Formula & Space group & Functional & Remark & Result \\
\hline
Co2Al3 & P-3m1 & r²SCAN & the magnetic order is undecided & total magnetic moment per formula unit 1.02 μB \\
monoclinic iron(III) arsenate & - & r²SCAN & - & total magnetic moment per formula unit 0.00 μB \\
Sc$_3$MgZr$_4$VTc$_{15}$ & P3m1 & GGA-PBEsol & - & M$_{tot}$ 0.00 μB per formula unit \\
RbAgS & P6$_3$/mmc & r²SCAN+rVV10 & - & net moment 0.00 μB/formula unit \\
Mn$_8$CN & Fm-3m & HSE & another spin order may be lower & total spin moment 31.00 μB per formula unit \\
ZrRhCoAl & F-43m & GGA-PBEsol & not the ground state & magnetic moment 0.83 μB per formula unit \\
Fe$_2$CoPt & Cmcm & GGA-PBEsol & another spin order may be lower & M$_{tot}$ 7.38 μB per formula unit \\
Na2CrMnO4 & C2/c & PBE+U & - & magnetic moment per formula unit 0.00 μB \\
Tl2AgCuTe2 & Pmn21 & r²SCAN & - & magnetic moment per formula unit 0.00 μB \\
V$_3$O$_7$F & Pmmn & HSE & - & total magnetic moment per formula unit 0.00 μB \\
Na$_2$CrTi$_2$S$_6$ & C2/m & r²SCAN & - & total spin moment per formula unit 4.00 μB \\
gadolinium(III) oxide & Ia-3 & vdW-DF-cx & - & magnetic moment 0.00 μB per formula unit \\
AgNiAuF$_6$ & P-31c & r²SCAN+U & - & net moment 0.00 μB/formula unit \\
Cs$_3$Cu$_4$Se$_4$ & P2/m & GGA-PBE & - & net magnetisation per formula unit 0.00 μ_B \\
Y$_2$VCo$_{16}$ & R3m & r²SCAN & - & magnetic moment per formula unit 24.52 μB \\
CuMgGeO4 & Imma & r²SCAN & - & magnetic moment per formula unit 1.00 μB \\
TmSeO$_3$Cl & Pnma & GGA-PBEsol & other calculations of this phase find no net moment & net magnetisation per formula unit 2.00 μ_B \\
BaSrCaWO$_6$ & Cm & r²SCAN & - & net moment per formula unit 0.00 μB \\
V2Si4O11 & P-1 & r²SCAN+U & - & net magnetic moment 0.00 μB per formula unit \\
NiPtS$_2$Br$_2$ & P-3m1 & r²SCAN+rVV10 & the magnetic order is undecided & net moment 2.00 μB/formula unit \\
CoCO3 & R-3c & r²SCAN+U & - & magnetic moment 0.00 μB per formula unit \\
Ag$_2$TiSnO$_6$ & Pmmn & r²SCAN+rVV10 & - & magnetic moment 0.00 μB per formula unit \\
CrSeI & Pmmn & r²SCAN+rVV10 & - & total spin moment 3.0 μB/formula unit \\
RbAg$_2$BS$_3$ & Pmmn & r²SCAN & - & net magnetisation per formula unit 0.00 μ_B \\